Simulation summary

Ca6AlFeO2 (Fm-3m) | r²SCAN-L (remark: doubtful; another spin order may be lower) | net magnetic moment: 1.03 μB/formula unit
Cs2NaLaF6 (Fm-3m) | PBE | net magnetic moment: 0.00 μB per formula unit
CoAsP2 (Immm) | r²SCAN+rVV10 | total magnetization: 0.00 μB per formula unit
NiFeCo6 (Cmmm) | LDA (remark: another spin order may be lower) | net magnetic moment: 12.22 μB per formula unit